First-principles data

r²SCAN gives triclinic Cu2AgSiF8 (P-1) a bulk over shear modulus of 2.60, a longitudinal sound speed of 3.84 km/s, a transverse sound speed of 1.94 km/s, a mean sound speed of 2.17 km/s, a Debye temperature of 280 K and a minimum lattice thermal conductivity of 0.81 W/(m K).
r²SCAN gives monoclinic MgSc3O (Cm) an elastic constant (C44) of 40.7 GPa, an elastic constant (C55) of 40.4 GPa, an elastic constant (C66) of 37.9 GPa, an elastic constant (C15) of -4.5 GPa, an elastic constant (C25) of 0.6 GPa and an elastic constant (C35) of -2.5 GPa.
r²SCAN predicts that tetragonal Fe2CaSi2(001) (I4/mmm) (Si-terminated, with 2 Fe beneath and, on the other side, Ca-terminated, with Si beneath) has a mean surface energy of 1.49 J/m² and a mean tensile surface stress averaged over directions of 0.6 N/m.
r²SCAN predicts that monoclinic Pt5PdSc4 (C2/m) has a states at Fermi level with spin-orbit coupling of 0.55 per eV per atom.
GGA-PBEsol predicts that rhombohedral SnBaF6 (R-3m) has a lowest optical phonon at the zone centre (negative if imaginary) of -42.32 cm⁻¹, a mean electronic relative permittivity of 2.433, a long-wavelength refractive index (mean over directions) of 1.560 and a birefringence (extraordinary less ordinary index) of 0.035.
r²SCAN gives C15 Zn2Hf a colour CIELAB (L*) of 79, a colour CIELAB (a*) of 0.00, a colour CIELAB (b*) of 12 and a colour CIELAB (C*) of 12.
r²SCAN+rVV10 predicts that Pt_Ta in 1T-TaS2 (site fraction 1/9) has a density of states within about 0.4 eV of the Fermi level of 0.437 states/eV per atom.
sX-LDA predicts that Cd3Hg3S2Te4 (P3m1) has a calculated band gap of 0.00 eV.